{"compound": "CdSe", "space_group": "P63mc", "method": "r2SCAN+rVV10", "electron effective mass m* [m_e]": 0.10, "observed": "CdSe (phase not stated): electron mass 0.13 m_e (300 K, zincblende and wurtzite not distinguished)"}
{"compound": "Pt7Ge", "space_group": "Fm-3m", "system": "neutral Pt vacancy (next to 2 Ge and 10 Pt), 32-atom cell, Ge-rich", "method": "rVV10", "remark": "doubtful: it includes the strain energy of another functional's geometry", "ΔEf [eV]": -0.3}
{"compound": "Ru6MgP4", "space_group": "No. 187", "method": "r²SCAN", "mean Mg Bader volume [Å³]": 5.7, "mean Ru Bader volume [Å³]": 14.7, "mean P Bader volume [Å³]": 13.8}
{"compound": "CdCu2SiSe4", "space_group": "No. 121", "method": "HSE", "calculated energy band gap [eV]": 1.5}
{"compound": "SnPdNiZr", "space_group": "No. 216", "method": "r²SCAN", "heat of formation [eV per atom]": -0.6}
{"compound": "GaBiSe3", "space_group": "No. 40", "system": "electrons", "method": "HSE06 + SOC", "thermopower at 600 K for a doping level of 1e+18 cm⁻³ [μV K⁻¹]": -515, "thermopower at 600 K for a doping level of 1e+19 cm⁻³ [μV K⁻¹]": -323, "thermopower at 600 K for a doping level of 1e+20 cm⁻³ [μV K⁻¹]": -172, "thermopower at 600 K for a doping level of 1e+21 cm⁻³ [μV K⁻¹]": -68}
{"compound": "LiCmTi2O6", "space_group": "No. 26", "method": "r²SCAN", "electron effective mass along the b axis [m_e]": 3.2, "electron effective mass me* along the c direction [m_e]": 3.4, "effective electron mass in the a direction [m_e]": 5.4}
{"compound": "BiSrS2F", "space_group": "No. 129", "system": "neutral missing S atom, site 2c at 0.25 0.25 0.39, S-rich", "method": "r2SCAN+rVV10", "change in net magnetisation [μ_B]": 0.0}